{"compound": "PdMn2O6", "space_group": "C2/m", "method": "r²SCAN+U+rVV10", "elastic constant (C44) [GPa]": 73.3, "elastic constant (C55) [GPa]": 86.7, "elastic constant (C66) [GPa]": 76.7, "elastic constant (C15) [GPa]": 71.5, "elastic constant (C25) [GPa]": 25.9, "elastic constant (C35) [GPa]": 80.0}
{"compound": "Y2NiSn4", "space_group": "Amm2", "method": "DFT (r2SCAN)", "elastic constant (C44) [GPa]": 33.1, "elastic constant (C55) [GPa]": 38.2, "elastic constant (C66) [GPa]": 47.2}